Calculated properties

[r²SCAN] monoclinic MgRuO4 (P2/c, monoclinic), at T = 600 K: median mean free path of heat-carrying phonons = 9.5 nm, median phonon group velocity (heat-carrying modes) = 3.3 km/s, τ_median of heat-conducting phonons = 2.6 ps
[r2SCAN+rVV10] monoclinic CdInBr2F (P2_1/m, monoclinic): 4d orbital population per Cd atom (occupied states) = 10, band center ε_4d − E_VBM of occupied Cd states = -8.04 eV, 5s orbital population per In atom (occupied states) = 1.8, band center ε_5s − E_VBM of occupied In states = -1.64 eV, 5p orbital population per In atom (occupied states) = 0.6, band center ε_5p − E_VBM of occupied In states = -2.82 eV
[r²SCAN] Ca2Si5N8 (Cc): maximum longitudinal piezoelectric stress coefficient = 0.30 C/m², maximum longitudinal piezoelectric strain coefficient = 1.2 pC/N, max. shear d coefficient = 1.2 pC/N, hydrostatic charge coefficient dh (absolute value) = 1.1 pC/N, largest longitudinal open-circuit electric field per unit uniaxial stress = 9.1 mV m/N, maximum thickness-mode electromechanical coupling coefficient k_t² = 0.3 %
[LDA] rhombohedral In6AlAs6Sb (R3m, rhombohedral), 4 GPa: calculated E_gap = 0.00 eV